r²SCAN shifted to the HSE06 gap+SOC gives Tl₂CaMgBr₆ [R3̄] an onset of direct absorption at 1 per μm of 4.39 eV, a calculated onset above band gap of 0.04 eV, an onset of direct absorption at 10 per μm of 4.57 eV, a direct absorption at 589 nm of 0.00 per μm and an efficiency of an ideal solar cell 0.5 μm thick by direct absorption of 0.0 %.
r²SCAN+rVV10 with HSE06 band edges gives an Y vacancy (VY) in Sr₂YAlTe₅ [Cmc2₁] (optimal growth conditions for forming the defect) (remark: further charges may be stable) a formation energy with Fermi level in mid gap of 1.70 eV.
r²SCAN with HSE06 band edges predicts that C on Pb's site in Ca2Pb [Pnma] (in the growth that favours it most) has a formation energy with Fermi level at valence band top (charge 0) of 2.03 eV, a formation energy with Fermi level at valence band top (charge -1) of 2.63 eV and a formation energy with Fermi level at valence band top (charge -2) of 3.59 eV.
r²SCAN+SOC predicts that Rb2Se2 [P-62m] (remark: The undoped crystal's own electrons and holes change the coefficient by 10 μV/K or more up to 10¹⁹ per cm³ at 900 K, and the second set's often at heavier doping and lower temperature too. Those values hang on the gap, and on giving electrons and holes the same relaxation time. r2SCAN usually makes a gap too narrow. HSE06 gives these bands a gap of 1.74 eV) has a undoped Seebeck coefficient (600 K) of -784 μV/K and a undoped Seebeck coefficient (900 K) of -593 μV/K.
r²SCAN+rVV10 predicts that TaV₂Te₆ [C2/m] has an electrons per atom (filled shells, Ta 5d) of 4.0, a band centre from the Fermi level (filled shells, Ta 5d) of -2.82 eV, an electrons per atom (filled shells, V 3d) of 3.9, a band centre from the Fermi level (filled shells, V 3d) of -1.61 eV, an electrons per atom (filled shells, Te 5s) of 1.8 and a band centre from the Fermi level (filled shells, Te 5s) of -11.25 eV.
r²SCAN+rVV10 gives Na₃Ce₂ThTe₆ [C2/m] a calculated band gap of 0.00 eV.
DFT (r2SCAN) gives SrCa₆Ni₂ [Immm] a volume of 33.6 Å³/atom.
GW (G0W0 from r²SCAN) gives magnesium hexafluoroantimonate (MgSb₂F₁₂) [P1̄] a calculated least direct gap of 9.67 eV, a quasiparticle weight at valence top of 0.80, a quasiparticle weight at conduction bottom of 0.87, a calculated band gap with spin-orbit coupling of 9.66 eV and a calculated least direct gap with spin-orbit coupling of 9.68 eV.
r²SCAN+rVV10 gives PdRhTe₂ [P3̄m1] a net magnetic moment of 0.00 μB/atom.
DFT (r2SCAN) gives the 119Sn Mössbauer spectrum of VSn2 [P6222] an isomer shift against CaSnO3 or SnO2 (Sn) of 2.09 mm/s, a quadrupole splitting (Sn) of 0.66 mm/s, a field gradient Vzz (Sn) of -7.89 ×10²¹ V/m² and a field gradient's asymmetry (Sn) of 0.11.
DFT (r2SCAN) gives Cu₃Al₂Se₆ [I4̄2d] a states at the Fermi level per eV per atom of its element (Cu 3d) of 0.73, a states at the Fermi level per eV per atom of its element (Al 3p) of 0.070 and a states at the Fermi level per eV per atom of its element (Se 4p) of 0.85.
SevenNet-l3i5 (machine-learned potential) gives LaAgMo2O8 [I-4] an elastic constant C44 of 15.64 GPa, a Poisson's ratio (Hill average) of 0.363, a longitudinal speed of sound in a polycrystal of 4.208 km/s, a transverse speed of sound in a polycrystal of 1.949 km/s and an elastic Debye temperature of 268.0 K.
DFT (r2SCAN) predicts that SmCrS3 [Pnma] has a bulk over shear modulus of 1.71, a longitudinal sound speed of 5.67 km/s, a transverse sound speed of 3.25 km/s, a mean sound speed of 3.61 km/s, a Debye temperature of 405 K and a minimum lattice thermal conductivity of 0.96 W/(m K).
DFT (r2SCAN) gives La₄Co₃ [R3̄m] a plasma frequency of 2.10 eV, a rms Fermi velocity of 3.67 ×10⁵ m/s, a resistivity times mean free path of 43.6 ×10⁻¹⁶ Ω m², a lowest plasma frequency of 1.88 eV, a highest plasma frequency of 2.20 eV and a resistivity times mean free path along best axis of 40.2 ×10⁻¹⁶ Ω m².
r²SCAN+SOC predicts that electron carriers in chalcopyrite MgSnAs₂ has a highest power factor over relaxation time (300 K) of 2.1 ×10¹⁰ W/(m K² s), a highest power factor over relaxation time (600 K) of 14 ×10¹⁰ W/(m K² s) and a highest power factor over relaxation time (900 K) of 38 ×10¹⁰ W/(m K² s).
r²SCAN+rVV10 gives amorphous Hf₀.₄₅Y₀.₂₈Al₀.₂₇Ox (remark: a learned potential made the glass; this method failed its lab check; its conductivities tend to be low) a Allen-Feldman thermal conductivity at 300 K of 0.849 W/(m K) and a thermal diffusivity at 300 K of 0.346 mm²/s.
DFT (LDA) gives Y₂O₂BrI [P4mm] (+2.25% shear, axes [110] and [001]) a calculated band gap of 3.29 eV.
DFT (r2SCAN) gives Sr₂RhPd₃In₄ [P4̄m2] a states at the Fermi level per eV per atom of its element (Sr 4d) of 0.40, a states at the Fermi level per eV per atom of its element (Rh 4d) of 0.59, a states at the Fermi level per eV per atom of its element (Pd 4d) of 0.22, a states at the Fermi level per eV per atom of its element (In 5s) of 0.069 and a states at the Fermi level per eV per atom of its element (In 5p) of 0.55.
r²SCAN+U gives Tl₂U₃WO₁₂ [P1̄] an electron density of states mass of 29 m_e, an effective density of conduction states at 300 K of 3.8e+21 per cm³, a distance to the next conduction band of its spin of 0.00 eV, a hole density of states mass of 26 m_e, an effective density of valence states at 300 K of 3.4e+21 per cm³ and a distance to the next valence band of its spin of 0.02 eV.
DFT (r2SCAN) gives CaZnSi2N4 [I-4] (remark: without LO-TO splitting) a highest zone-center phonon frequency of 912 cm-1.
DFT (LDA) gives HfMoCo4 [F-43m] (remark: doubtful: it includes the strain energy of another functional's geometry) a formation energy of -0.23 eV/atom.
r²SCAN+rVV10 predicts that Rb2GeSe3 [P-1] has a mean Bader basin volume (Rb) of 29.6 Å³, a mean Bader basin volume (Ge) of 16.0 Å³ and a mean Bader basin volume (Se) of 42.0 Å³.
DFT (r2SCAN) gives BaCaF4 [Cmc21] a lowest optical phonon at the zone centre (negative if imaginary) of 67.59 cm⁻¹, a mean electronic relative permittivity of 2.183 and a long-wavelength refractive index (mean over directions) of 1.477.
DFT (r2SCAN) gives Ni₃Pt₄Ga₂ [C2/m] a states at the Fermi level of 0.72 per eV per atom.
r²SCAN+U gives Sr₄LaMn₅O₁₃ [P2/m] a magnetisation of 0.48 T and a spin polarisation at Fermi level of 100 %.
r²SCAN+rVV10 gives CdC₁₂N₂H₁₀Br₂ [P1̄] an elastic constant (C24) of 30.1 GPa, an elastic constant (C25) of 6.9 GPa, an elastic constant (C26) of 8.1 GPa, an elastic constant (C34) of 23.0 GPa, an elastic constant (C35) of -0.6 GPa and an elastic constant (C36) of 6.7 GPa.
hybrid DFT (HSE06) predicts that P on In's site next to Zn on In's site in zinc-blende InP [F-43m] has a transition level above valence band (+1/0) of 1.22 eV, a transition level below conduction band (+1/0) of 0.13 eV, a transition level above valence band (0/-1) of 1.34 eV and a transition level below conduction band (0/-1) of 0.01 eV.
DFT (r2SCAN) gives NbFe₃Al₂ [C2/m] a plasma frequency of 2.23 eV, a rms Fermi velocity of 2.03 ×10⁵ m/s, a resistivity times mean free path of 22.2 ×10⁻¹⁶ Ω m², a lowest plasma frequency of 1.30 eV, a highest plasma frequency of 2.91 eV and a resistivity times mean free path along best axis of 13.9 ×10⁻¹⁶ Ω m².
r²SCAN shifted to the HSE06 gap predicts that Cs₄B₂O₅ [Cm] has a refractive index at long wavelengths of 1.65, an electronic permittivity of 2.73, a refractive index at 589 nm of 1.67, a birefringence at long wavelengths of 0.030, a birefringence at 589 nm of 0.033 and a Abbe number of 46.
DFT (r2SCAN) predicts that CaLaGa [P6₃/mmc] has a bulk modulus of 42 GPa.
r²SCAN+rVV10 gives Ag₂Hg₇P₈I₆ [C2/m] an energy above hull of 0.0 meV/atom, a cohesive energy of 2.33 eV/atom, a density of 7.31 g/cm³ and a formation energy with spin-orbit coupling of -0.220 eV/atom.
DFT (r2SCAN) gives the Lu(4d) photoemission peak of pyrochlore lutetium dititanate (reference: lutetium, in space group 194) a binding energy shift of -0.95 eV, an initial state part of the shift of -2.88 eV and a screening part of the shift of 1.93 eV.